Within r2SCAN meta-GGA, monoclinic MgH4C4O6 (No. 15) is found to have a Fröhlich coupling constant α for holes of 6.72 and an average ħω_LO of 68 meV.
Within r2SCAN+rVV10 and r2SCAN, tetragonal ZnInGaTe4 (No. 82) is found to have a Fröhlich coupling constant α for holes of 0.433, a hole polaron stabilization energy of 9.6 meV, a polaron mass for holes of 0.41 m₀ and an average ħω_LO of 22 meV.
Within r2SCAN meta-GGA, monoclinic K3VO3S (No. 11) is found to have a Fröhlich coupling constant α for holes of 15.7 and an average ħω_LO of 33 meV.
Within r2SCAN meta-GGA, CuAl3As2Se2 (P-4m2) is found to have a Fröhlich coupling constant α for holes of 0.471, a hole polaron stabilization energy of 21 meV and an average ħω_LO of 43 meV.
monoclinic BiSb7Te12 (No. 12) was studied in r2SCAN+rVV10 and r2SCAN, where its Fröhlich coupling constant α for holes equals 0.181, its hole polaron stabilization energy equals 2.8 meV, its polaron mass for holes equals 0.092 m₀ and its average ħω_LO equals 15 meV.
Within r2SCAN+rVV10 and r2SCAN, rhombohedral Te (tellurium) (No. 148) is found to have a Fröhlich coupling constant α for holes of 0.190, a hole polaron stabilization energy of 2.9 meV, a polaron mass for holes of 0.21 m₀ and an average ħω_LO of 15 meV.